Computed values

monoclinic silver nickel fluoride (Ag5Ni2F12) (C2/m) / r2SCAN+U (remark: without LO-TO splitting) / highest-frequency Γ mode without LO–TO splitting: 443 cm⁻¹
rhombohedral In3Al2P2Sb3 (R3m), +1.5% uniaxial strain along [1-100] / GGA-PBEsol (remark: without LO-TO splitting) / highest-frequency Γ mode without LO–TO splitting: 401 cm⁻¹